crystal & space group & case & method & remark & ΔEf [eV/atom] & lab value \\
\hline
CrO6Zr2 & P-1 & - & r²SCAN+U+rVV10 & - & -3.09 & - \\
As4Rh6Sc & P-6m2 & - & r²SCAN & - & -0.70 & - \\
B3LiS6Sr & Cc & - & r²SCAN & - & -1.04 & - \\
D022 Al3Nb & - & - & HSEsol & - & -0.53 & - \\
AsSSc & P4/nmm & - & r²SCAN & - & -1.53 & - \\
La2Ce3AcN6 & C2/m & - & r²SCAN & - & -1.57 & - \\
CCl2Hf2 & P-3m1 & - & r²SCAN+D4 & - & -1.71 & - \\
CrSe4Te2W2 & P3m1 & - & LDA & not the ground state; doubtful: it includes the strain energy of another functional's geometry & -0.35 & - \\
Cu4GaTe5 & R3m & - & r²SCAN+rVV10 & - & -0.12 & - \\
O4SiSr2 & I4/mmm & - & RPA@r²SCAN & - & -3.13 & O4SiSr2 (phase not stated): formation enthalpy = -2304.5 kJ/mol (298 K) \\
Ta5V5Cu2 & Pmma & 2 + 2 superlattice & r²SCAN & - & 0.11 & - \\
Mg4ZnCdO6 & C2/m & - & r²SCAN & - & -2.40 & - \\